{"formula": "BaSrSI2", "sg": "P1, No. 1", "xc": "TM", "remark": "doubtful: it includes the strain energy of another functional's geometry", "energy of mixing from Sr2SI2 and Ba2SI2 in the R-3m structure [meV/atom]": 5.998}